Calculated properties

We ran DFT-r2SCAN on tetragonal CaLi2GeO4 (I-42m, tetragonal) and found that its ionisation energy of a hydrogen-like donor is 110.76 meV, its effective donor Bohr radius a_D is 7.1 Å and its total (electronic + ionic) dielectric constant ε_0 for screening of a point charge is 9.4.